Calculations on ordered Mg0.25Zn0.75S (P-43m) with PET-MAD-S 1.6 (machine-learned potential) yield an average volume per atom of 20 Å^3/atom.

Calculations on fcc Ag (strained +1.5% in shear between [001] and [110]) with PBEsol yield a λ_e-ph of 0.122 and an electron mean free path λ (300 K) of 52.60 nm. As measured, unstrained Ag (Fm-3m) has an electron–phonon coupling constant of 0.1 (empirical, from tunnelling, Tc and specific heat).

With r2SCAN+rVV10, we obtain for Tl2(C3H6)(B12H12) (P3) an enthalpy of formation of -0.2 eV/atom.

Calculations on AuO2Sc (P63/mmc) (constrained to the ScAgO2 lattice) with revTPSS yield an average electron effective mass of 0.57 mₑ.

Calculations on CuKS4Y2 (Cmcm) with r2SCAN+rVV10 yield a static dielectric constant κ of 13.

Calculations on CaEu2H6 (P-62m) with HSE06 yield an average volume per atom of 13 Å^3/atom.

Calculations on LuO(OH)·H2O (P21) with r2SCAN+D4 yield a ρ_calc of 5.00 g cm⁻³ and an energy relative to competing phases of 39 meV/atom.

With r2SCAN+rVV10, we obtain for Cl3Mn (C2/m) a calculated bandgap of 1.1 eV.

With HSE03, we obtain for CNTiV (P3m1) a maximum spin magnetic moment on a single atom of 0.743 μ_B.

Calculations on CsTe2Y (R-3m) with r2SCAN+rVV10 yield an average volume per atom of 39 Å^3/atom.

Calculations on Cs2GeCl6 (Fm-3m) with PBEsol (remark: without LO-TO splitting) yield an ω_max(Γ) of 295 cm-1.

Calculations on AlGa4P4Sb (Cm) with HSE06 yield an average volume per atom of 22 Å^3/atom.